amorphous Al59Zr41 oxide by r2SCAN+rVV10 (remark: a learned potential made the glass) => minimum thermal conductivity κ_min at 300 K from the Cahill model 1.3 W m⁻¹ K⁻¹, high-temperature k_min from the Cahill model 1.6 W m⁻¹ K⁻¹, vL 6.96 km s⁻¹, shear wave velocity 3.72 km s⁻¹